Calculations on HgO2 (C2/m) with r2SCAN+rVV10 yield an isochoric heat capacity (50 K) of 22.8 J/(mol K), an isochoric heat capacity (100 K) of 38.1 J/(mol K), an isochoric heat capacity (200 K) of 52.5 J/(mol K), an isochoric heat capacity (298 K) of 60.6 J/(mol K), an isochoric heat capacity (600 K) of 69.9 J/(mol K) and an isochoric heat capacity (1000 K) of 72.9 J/(mol K).
With r²SCAN, we obtain for Ba2F2S2Zn (P-4m2) an isochoric heat capacity (50 K) of 47.6 J/(mol K), an isochoric heat capacity (100 K) of 105.7 J/(mol K), an isochoric heat capacity (200 K) of 150.5 J/(mol K), an isochoric heat capacity (298 K) of 163.1 J/(mol K), an isochoric heat capacity (600 K) of 171.5 J/(mol K) and an isochoric heat capacity (1000 K) of 173.6 J/(mol K).
With r2SCAN+rVV10, we obtain for Se2Te (P21) an isochoric heat capacity (50 K) of 36.9 J/(mol K), an isochoric heat capacity (100 K) of 58.2 J/(mol K), an isochoric heat capacity (200 K) of 69.6 J/(mol K), an isochoric heat capacity (298 K) of 72.3 J/(mol K), an isochoric heat capacity (600 K) of 74.1 J/(mol K) and an isochoric heat capacity (1000 K) of 74.7 J/(mol K).
Calculations on PdSi4P4 (P1) with r²SCAN yield an isochoric heat capacity (50 K) of 27.0 J/(mol K), an isochoric heat capacity (100 K) of 79.2 J/(mol K), an isochoric heat capacity (200 K) of 152.1 J/(mol K), an isochoric heat capacity (298 K) of 185.4 J/(mol K), an isochoric heat capacity (600 K) of 213.3 J/(mol K) and an isochoric heat capacity (1000 K) of 220.5 J/(mol K).
With r²SCAN, we obtain for NaScGe2O6 (C2/c) an isochoric heat capacity (50 K) of 27 J/(mol K), an isochoric heat capacity (100 K) of 79 J/(mol K), an isochoric heat capacity (200 K) of 148 J/(mol K), an isochoric heat capacity (298 K) of 185 J/(mol K), an isochoric heat capacity (600 K) of 227 J/(mol K) and an isochoric heat capacity (1000 K) of 241 J/(mol K).
With r²SCAN, we obtain for Ge2B2O5 (P1) an isochoric heat capacity (50 K) of 23.4 J/(mol K), an isochoric heat capacity (100 K) of 57.6 J/(mol K), an isochoric heat capacity (200 K) of 106.2 J/(mol K), an isochoric heat capacity (298 K) of 139.5 J/(mol K), an isochoric heat capacity (600 K) of 190.8 J/(mol K) and an isochoric heat capacity (1000 K) of 210.6 J/(mol K).
Calculations on alpha-quartz beryllium fluoride (BeF2) (P3121) with r²SCAN yield an isochoric heat capacity (50 K) of 8.7 J/(mol K), an isochoric heat capacity (100 K) of 20.4 J/(mol K), an isochoric heat capacity (200 K) of 37.8 J/(mol K), an isochoric heat capacity (298 K) of 49.5 J/(mol K), an isochoric heat capacity (600 K) of 65.7 J/(mol K) and an isochoric heat capacity (1000 K) of 71.1 J/(mol K). In experiments on it, the heat capacity is 51.84 J/(mol K) (quartz type, 298 K).
With r²SCAN, we obtain for LuPt2Si2 (P4/nmm) an isochoric heat capacity (50 K) of 45.0 J/(mol K), an isochoric heat capacity (100 K) of 75.0 J/(mol K), an isochoric heat capacity (200 K) of 104.0 J/(mol K), an isochoric heat capacity (298 K) of 114.0 J/(mol K), an isochoric heat capacity (600 K) of 122.0 J/(mol K) and an isochoric heat capacity (1000 K) of 123.5 J/(mol K).